When interstitial C in amorphous Y2O3 (mean over sites) is calculated with HSE06 (remark: this method missed its lab check; a learned potential made the glass), the vertical transition level (+1 → +2) relative to the valence band maximum is 2.25 eV, the vertical transition level (+1 → +2), depth below the conduction band minimum is 2.91 eV, the vertical transition level (0 → +1) relative to the valence band maximum is 1.66 eV, the vertical transition level (0 → +1), depth below the conduction band minimum is 3.50 eV, the vertical transition level (0 → -1) relative to the valence band maximum is 4.58 eV and the vertical transition level (0 → -1), depth below the conduction band minimum is 0.59 eV.

When As substituting for Ta (As_Ta) in melt-quenched amorphous Ta0.2857O0.7143 (mean of the individual site values) is calculated with HSE06 (remark: this method missed its lab check; a learned potential made the glass; only 1 of 6 sites gave a value), the vertical transition level (0 → +1) relative to the valence band maximum is -0.27 eV and the vertical transition level (0 → +1), depth below the conduction band minimum is 5.06 eV.

We ran HSE06 on Cu substituting for Al (Cu_Al) in melt-quenched amorphous Al0.25Si0.125O0.625 (mean of the individual site values) (remark: this method missed its lab check; a learned potential made the glass; HSE06 spreads holes too much in silica) and found that its vertical transition level (0 → -1) relative to the valence band maximum is 2.95 eV, its vertical transition level (0 → -1), depth below the conduction band minimum is 2.78 eV, its vertical transition level (-2 → -1) relative to the valence band maximum is 2.65 eV and its vertical transition level (-2 → -1), depth below the conduction band minimum is 3.09 eV.

We ran HSE06 on C on O's site in amorphous Si4O5N2 (mean over sites) (remark: this method missed its lab check in oxides; a learned potential made the glass; HSE06 spreads holes too much in silica; often inside a band) and found that its vertical transition level (+1 → +2) relative to the valence band maximum is -0.64 eV, its vertical transition level (+1 → +2), depth below the conduction band minimum is 6.17 eV, its vertical transition level (-1 → -2) relative to the valence band maximum is 5.66 eV and its vertical transition level (-1 → -2), depth below the conduction band minimum is -0.20 eV.

When Os substituting for Hf (Os_Hf) in melt-quenched amorphous Hf0.1818Si0.1818N0.1818O0.4545 (mean of the individual site values) is calculated with HSE06 (remark: this method missed its lab check in oxides; a learned potential made the glass), the vertical transition level (0 → -1) relative to the valence band maximum is 3.85 eV, the vertical transition level (0 → -1), depth below the conduction band minimum is 0.54 eV, the vertical transition level (-1 → 0) relative to the valence band maximum is 1.15 eV, the vertical transition level (-1 → 0), depth below the conduction band minimum is 3.23 eV, the vertical transition level (-1 → -2) relative to the valence band maximum is 4.11 eV and the vertical transition level (-1 → -2), depth below the conduction band minimum is 0.28 eV.

When Nb substituting for Hf (Nb_Hf) in melt-quenched amorphous La0.1818Hf0.1818O0.6364 (mean of the individual site values) is calculated with HSE06 (remark: this method missed its lab check; a learned potential made the glass), the vertical transition level (+1 → 0) relative to the valence band maximum is 5.00 eV, the vertical transition level (+1 → 0), depth below the conduction band minimum is 0.32 eV, the vertical transition level (0 → +1) relative to the valence band maximum is 2.71 eV, the vertical transition level (0 → +1), depth below the conduction band minimum is 2.62 eV, the vertical transition level (-1 → 0) relative to the valence band maximum is 3.24 eV and the vertical transition level (-1 → 0), depth below the conduction band minimum is 2.10 eV.

When S substituting for O (S_O) in melt-quenched amorphous Nb0.2857O0.7143 (mean of the individual site values) is calculated with HSE06 (remark: this method missed its lab check; a learned potential made the glass), the vertical transition level (+1 → +2) relative to the valence band maximum is 0.60 eV, the vertical transition level (+1 → +2), depth below the conduction band minimum is 3.73 eV, the vertical transition level (+1 → 0) relative to the valence band maximum is 3.22 eV, the vertical transition level (+1 → 0), depth below the conduction band minimum is 1.10 eV, the vertical transition level (0 → +1) relative to the valence band maximum is 0.79 eV and the vertical transition level (0 → +1), depth below the conduction band minimum is 3.52 eV.

We ran HSE06 on Bi on La's site in amorphous LaAlO3 (mean over sites) (remark: this method missed its lab check; a learned potential made the glass) and found that its vertical transition level (+1 → 0) relative to the valence band maximum is 2.06 eV, its vertical transition level (+1 → 0), depth below the conduction band minimum is 3.24 eV, its vertical transition level (-1 → 0) relative to the valence band maximum is 2.17 eV and its vertical transition level (-1 → 0), depth below the conduction band minimum is 3.10 eV.

We ran HSE06 on Eu substituting for Si (Eu_Si) in melt-quenched amorphous Si0.4N0.4O0.2 (mean of the individual site values) (remark: this method missed its lab check in oxides; a learned potential made the glass; only 1 of 6 sites gave a value) and found that its vertical transition level (0 → -1) relative to the valence band maximum is 2.49 eV, its vertical transition level (0 → -1), depth below the conduction band minimum is 2.65 eV, its vertical transition level (-1 → 0) relative to the valence band maximum is 0.57 eV and its vertical transition level (-1 → 0), depth below the conduction band minimum is 4.56 eV.